| Formula | Space group | Method | Remark | Result |
|---|---|---|---|---|
| intermetallic Ti7Mn8Ga | P4mm, #99 | r2SCAN | - | crystal density 6.24 g/cm3; cohesive energy (E_coh) 4.01 eV/atom; total density of states (TDOS) at E_F 0.69 per eV per atom |
| glassy SnO2-In2O3-Ga2O3 (molar ratio 61.1:20.1:18.8) | - | r2SCAN+rVV10 | a learned potential made the glass | mass per unit volume 6.400 g/cm3; modulus of elasticity in tension 124.844 GPa; mean number of nearest neighbours around a cation 5.518; average bond length d_avg 2.056 Å; energy of formation ΔE_f -1.824 eV/atom |
| yttrium molybdenum oxide (YMoO3) | Pnma, #62 | r2SCAN | - | crystal density 6.37 g/cm3; formation energy with respect to competing phases 148 meV/atom; cohesive energy (E_coh) 6.46 eV/atom |
| rubidium lead cadmium telluride (Rb2PbCd2Te4) | C2/m, #12 | HSE06 | - | crystal density 5.443 g/cm3; average nearest-neighbor distance ⟨d_NN⟩ 3.078 Å; a-axis length 17.45 Å; b lattice parameter 4.676 Å; unit-cell edge length c 8.818 Å; conventional-cell β 109.2 ° |